| formula | symmetry | case | theory | remark | result |
|---|---|---|---|---|---|
| cubic La3Cu3Bi4 | I-43d, cubic | Bi-site vacancy, growth conditions giving the lowest defect formation energy | r2SCAN+rVV10 with HSE06 band edges | - | defect formation energy with EF halfway between the VBM and CBM 2.30 eV |
| orthorhombic SrAu10Ga2 | Fmmm, orthorhombic | - | r2SCAN | - | Ga quadrupolar coupling constant CQ (absolute value) 9.12 MHz; highest pure quadrupole resonance frequency of gallium 4.65 MHz |
| trigonal Ta3NbHf2C6 | P3m1, trigonal | - | PBEsol | without LO-TO splitting | highest-frequency Γ mode without LO–TO splitting 704 1/cm |
| orthorhombic La2Zn3Ge | Fmmm, orthorhombic | - | r2SCAN | - | 4s orbital population per Ge atom (occupied states) 1.5; occupied Ge 4s band center relative to the Fermi level -8.42 eV; 4p orbital population per Ge atom (occupied states) 3.4; occupied Ge 4p band center relative to the Fermi level -2.17 eV |
| orthorhombic ThReCo | Imma, orthorhombic | - | r2SCAN | - | formation enthalpy -0.07 eV atom⁻¹ |
| ScInSe2 | R-3m | - | r2SCAN | - | crystal density 5.17 g/cm^3; cohesive energy Ec 4.23 eV atom⁻¹ |
| tetragonal HfIr2In | I4/mmm, tetragonal | - | PBEsol | - | single-crystal elastic constant C13 176.2 GPa; single-crystal elastic constant C33 346.6 GPa; single-crystal elastic constant C44 117.9 GPa; Drude plasma energy ħω_p averaged over directions 5.312 eV; bare in-plane plasma frequency ωp,ab 2.455 eV; intraband plasma energy for polarisation parallel to the c axis 8.521 eV |
| rhombohedral Sr3Sc4O9 | R3, rhombohedral | O-site vacancy, Wyck. 9b, frac. coords. 0.01 0.57 0.03 | r2SCAN with HSE06 band edges | The perfect crystal gains by a distortion that a defect or a carrier set off in another calculation, so it is probably unstable at 0 K, and these numbers are for the undistorted form | (+2/+1) defect level above the top of the valence band 3.60 eV; (+2/+1) defect level below the bottom of the conduction band 1.47 eV; (+1/0) defect level above the top of the valence band 4.05 eV; donor ionization energy (+1/0) 1.01 eV; acceptor ionization energy (0/-1) 4.59 eV; (0/-1) defect level below the bottom of the conduction band 0.48 eV |